[r2SCAN+rVV10] Fe2 S3 Ta1 (space group P2₁/m): log moment slope with log volume = 0.35, hydrostatic bulk modulus = 28.9 GPa
[r2SCAN meta-GGA] MgNi3 (space group R-3m): log moment slope with log volume = 2.11, hydrostatic bulk modulus = 145 GPa
[r2SCAN meta-GGA] Ge1 Ti3 (space group Pmmn): log moment slope with log volume = 9.16, hydrostatic bulk modulus = 123 GPa
[r2SCAN meta-GGA] Al1 C1 Fe3 (space group R-3m): log moment slope with log volume = 1.41
[r2SCAN+rVV10] Te1 Y2 Zn1 (space group Cmcm): log moment slope with log volume = 2.12, hydrostatic bulk modulus = 64.5 GPa
[r2SCAN meta-GGA] Cr1 Pd4 Pt1 (space group Pmmm): log moment slope with log volume = 0.80, hydrostatic bulk modulus = 186 GPa
[r2SCAN meta-GGA] Cu1 Ni3 Se4 (space group P-4m2): log moment slope with log volume = 6.21, hydrostatic bulk modulus = 78.0 GPa
[r2SCAN meta-GGA] ZrTiGa2 (space group P4/mmm): log moment slope with log volume = 2.87, hydrostatic bulk modulus = 112 GPa
[r2SCAN meta-GGA] Tm2Co2Al (space group Immm) (remark: 4f moments left out): log moment slope with log volume = 3.57, hydrostatic bulk modulus = 91.0 GPa
[r2SCAN meta-GGA] Cr6 Hf1 P4 (space group P-6m2): log moment slope with log volume = 2.17, hydrostatic bulk modulus = 134 GPa
[r2SCAN meta-GGA] Fe3 Mo1 V4 (space group Pmmm): log moment slope with log volume = 2.97, hydrostatic bulk modulus = 133 GPa
[r2SCAN meta-GGA] Fe1 Hf1 Pt2 (space group P4/mmm): log moment slope with log volume = 0.93, hydrostatic bulk modulus = 204 GPa